First-principles data

Q: What does r2SCAN+U+rVV10 shifted to the HSE06 gap give for monoclinic Mo$_{3}$SeCl$_{7}$ (Cm, #8)?
A: The computed optical absorption onset relative to E$_{g}$ is 0.01 eV, the optical absorption edge at 10 μm⁻¹ (direct transitions only) is 2.58 eV, the α at 589 nm (direct transitions only) is 0.00 per μm and the theoretical maximum power conversion efficiency of a 0.5 μm thick solar cell from direct absorption is 18.1 %.

Q: What does r2SCAN give for monoclinic BaSr$_{2}$NiO$_{4}$ (C2/c, #15) (at 2.5 GPa) (remark: without LO-TO splitting)?
A: The ω$_{max}$(Γ) is 646 1/cm.

Task: estimate the r2SCAN result for orthorhombic Ta$_{3}$Ga (Cmcm, #63).
Answer: electronic density of states N(E$_{F}$) with SO coupling 0.41 per eV per atom

Q: What does r2SCAN give for tetragonal MoPd$_{2}$Cu (P4/mmm, #123)?
A: The V/N is 14.1 Å^3/atom.

Task: estimate the TASK result for tetragonal CaMgW$_{2}$O$_{8}$ (I$\bar{4}$, #82) (remark: doubtful).
Answer: hole effective mass (harmonic mean over directions) 2.085 m_e

Task: estimate the HSE06 result for tetragonal Ba$_{2}$LuAgO$_{4}$ (P4/mmm, #123) (on the lattice of Ba2ScAgO4).
Answer: lowest q = 0 optical phonon frequency ν$_{opt}$ (minus sign if imaginary) 68.77 1/cm

Q: What does r2SCAN give for tetragonal RaAg$_{2}$O$_{4}$ (I4$_{1}$/a, #88)?
A: The average Bader volume of Ag is 15.3 Å3, the average Bader volume of Ra is 26.7 Å3 and the average Bader volume of O is 13.3 Å3.

Q: What does r2SCAN give for tetragonal Y$_{2}$HfRh$_{2}$ (P4/mbm, #127)?
A: The CIELAB lightness is 77, the a* value is -2, the CIELAB yellow-blue coordinate b* is -3 and the chroma C* is 4.

Task: estimate the r2SCAN+SOC result for tetragonal La$_{2}$FeZnN (P4/mmm, #123).
Answer: Fe orbital magnetic moment (spin quantization axis along c) 0.057 μB

Q: What does r2SCAN give for cubic MnCr$_{2}$Se$_{2}$S$_{2}$ (F$\bar{4}$3m, #216)?
A: The largest phonon frequency in the Brillouin zone is 350 1/cm, the average phonon wavenumber is 209 1/cm, the Θ$_{D}$ from the first moment of the phonon DOS is 400 K, the largest phonon DOS gap is 10 1/cm, the zero-point energy (ZPE) is 38.8 meV atom⁻¹ and the constant-volume specific heat capacity at 298 K is 0.417 kJ/(kg K).

Q: What does r2SCAN give for stillwellite-type PrGeBO$_{5}$ (P3$_{1}$, #144) (remark: signs depend on the cell's orientation)?
A: The electronic contribution to the Pockels coefficient r$_{22}$ is -0.21 pm/V, the electronic contribution to the Pockels coefficient r$_{51}$ is -0.20 pm/V, the electronic contribution to the Pockels coefficient r$_{33}$ is 0.32 pm/V, the electronic contribution to the Pockels coefficient r$_{11}$ is -0.36 pm/V, the electronic contribution to the Pockels coefficient r$_{41}$ is 0.00 pm/V and the electronic contribution to the Pockels coefficient r$_{13}$ is -0.21 pm/V.

Task: estimate the HSE06 result for tetragonal Zr$_{5}$NbAu$_{2}$ (P$\bar{4}$m2, #115) (remark: without LO-TO splitting).
Answer: ω$_{max}$(Γ) 266 1/cm

Task: estimate the r2SCAN+rVV10 result for orthorhombic TaSe$_{5}$ (Cmcm, #63).
Answer: V/N 24.8 Å^3/atom

Q: What does GFN1-xTB (tight binding) give for orthorhombic In$_{2}$Al$_{2}$P$_{3}$As (Fmm2, #42)?
A: The V/N is 23.7 Å^3/atom.

Task: estimate the r2SCAN result for cubic Na$_{5}$(CN$_{2}$)$_{3}$ (Im$\bar{3}$m, #229).
Answer: K$_{0}$ 49 GPa

Task: estimate the r2SCAN+rVV10 result for trigonal Sn$_{2}$S$_{2}$SeTe (P3m1, #156) (on the lattice of Ti2S2SeTe).
Answer: computed bandgap 0.00 eV

Task: estimate the r2SCAN with HSE06 band edges result for Si on Mg's site in MgSiO3 (Pbca) (site 8c at 0.14 0.12 0.15) (remark: further charges may be stable).
Answer: luminescence band width at 300 K for capture of a hole by the defect with charge 0 0.90 eV

Task: estimate the PBEsol+DMFT at 600 K with a fixed double counting result for cubic TaMn (Pm$\bar{3}$m, #221).
Answer: DMFT magnetic-ion character of the band-edge states (lesser of the two edge values, 0 if there is no gap or a broad band defines it) 0.00 % and DMFT average long-lived local moment per Mn atom 0.06 μB

Task: estimate the r2SCAN result for monoclinic LiSrCuO$_{2}$ (P2/c, #13).
Answer: hole mass parallel to the c-axis 0.64 m_e, hole effective mass along the b axis 0.96 m_e and hole effective mass perpendicular to the bc plane 2.6 m_e

Task: estimate the r2SCAN result for hexagonal NaSrPt$_{6}$B$_{2}$ (P6/mmm, #191).
Answer: density of states at the Fermi level 0.27 per eV per atom

Q: What does r2SCAN+U give for trigonal KNpPuBr$_{6}$ (P$\bar{3}$1c, #163)?
A: The opposite-spin valence band edge below the VBM is 3.96 eV and the energy of the other spin channel's band edge above the conduction band minimum is 0.88 eV.

Q: What does SCAN give for trigonal CoNi$_{2}$Si$_{6}$ (P$\bar{3}$m1, #164)?
A: The V/N is 12.6 Å^3/atom.

Q: What does r2SCAN+U give for rhombohedral NiF$_{3}$ (R$\bar{3}$, #148)?
A: The Curie temperature is 83 K, the mean-field ordering temperature is 98 K, the Weiss temperature is 98 K, the bandwidth of the spin-wave dispersion is 38 meV, the spin wave stiffness parameter D$_{sw}$ is 141 meV Å² and the A$_{ex}$ is 1.3 pJ/m.

Q: What does r2SCAN+rVV10 give for Sr2Rh2Br (P63/mmc)?
A: The net spin moment is 0.00 μB per atom.